Ba(OH)2·H2O [Pmc21] by r2SCAN+rVV10 -> exfoliation energy without layer relaxation 163.1 meV Å⁻², interlayer distance in the bulk crystal 6.26 Å, min. interlayer contact length 1.63 Å